Simulation summary

## Be$_{4}$MgTe$_{5}$ [I-4m2]
GFN1-xTB (tight binding) results
unit cell volume: 446.9 Å³
number of atoms in the cell: 20

## Ca$_{2}$GaSi [Amm2]
DFT-r2SCAN results
unit cell volume: 199.8 Å³
number of atoms in the cell: 8

## Hf$_{3}$NbO$_{8}$ [Cmmm]
DFT-r2SCAN results
unit cell volume (Z = 2): 256.0 Å³

## PbHgSe$_{2}$ [P-6m2]
DFT (LDA) results
unit cell volume: 255.7 Å³
number of formula units Z: 2

## LuLi4Ag [P6/mmm]
DFT-PBEsol results
unit cell volume: 111.9 Å³
number of formula units Z: 1

## LiTaTeO$_{6}$ [R3]
DFT-r2SCAN results
unit cell volume (hexagonal axes): 305.4 Å³
number of atoms in the cell: 27
volume per atom: 11.31 Å³

## Na$_{3}$GdI$_{6}$ [C2]
DFT-r2SCAN results
unit cell volume (20 atoms): 792.6 Å³

## Tm2H2BrCl3 [P3m1]
r2SCAN+rVV10 results
unit cell volume: 153.6 Å³
number of atoms in the cell: 8

## LuSc$_{6}$Se$_{8}$ [Fm-3m]
DFT-r2SCAN results
unit cell volume: 1300 Å³
number of atoms in the cell: 60

## lithium monosilicide [P3m1]
r2SCAN+D4 results
unit cell volume (Z = 2): 69.86 Å³

## cesium cadmium trichloride [P6$_{3}$/mmc]
r2SCAN+SOC results
unit cell volume (Z = 2): 307.0 Å³

## rhombohedral perovskite lanthanum aluminium oxide
MACE-MPA-0+D3(BJ) (machine-learned potential) results
unit cell volume (hexagonal axes, Z = 6): 328.3 Å³

## Y2Fe [I4/mmm]
r2SCAN+rVV10 results
unit cell volume (6 atoms): 150.4 Å³
volume per atom: 25.07 Å³

## silver indium disulfide [R3m]
PET-OMat-S (machine-learned potential) results
unit cell volume (hexagonal axes): 306.0 Å³
number of atoms in the cell: 12
volume per atom: 25.50 Å³

## TlCu$_{3}$Se$_{2}$ [C2/m]
DFT-PBEsol results
unit cell volume (24 atoms): 451.0 Å³

## Zr2N2S [P-3m1]
DFT-r2SCAN results
unit cell volume (5 atoms): 73.00 Å³

## trigonal tellurium
PET-MAD-S 1.6 (machine-learned potential) results
unit cell volume (3 atoms): 109.6 Å³

## Cu$_{8}$Hg$_{3}$IrSi$_{4}$Te$_{8}$Se$_{8}$ [C2]
r2SCAN+rVV10 results
unit cell volume: 1555 Å³
number of atoms in the cell: 64

## Ni2Cu5 [C2/m]
DFT-r2SCAN results
unit cell volume: 155.2 Å³
number of formula units Z: 2

## HgZnSSe [P6$_{3}$mc]
DFT-r2SCAN results
unit cell volume (8 atoms): 194.9 Å³

## AlSCl [Pnma]
r2SCAN+rVV10 results
unit cell volume: 290.8 Å³
number of atoms in the cell: 12

## PdSiS [Pca2$_{1}$]
DFT-PBEsol results
unit cell volume: 191.6 Å³
number of formula units Z: 4
volume per atom: 15.97 Å³

## SrInZn$_{2}$Ga [Imm2]
PET-OMAD-S (machine-learned potential) results
unit cell volume (Z = 2): 212.1 Å³
volume per atom: 21.21 Å³

## ScRuAl4 [Pmma]
DFT-r2SCAN results
unit cell volume (12 atoms): 204.7 Å³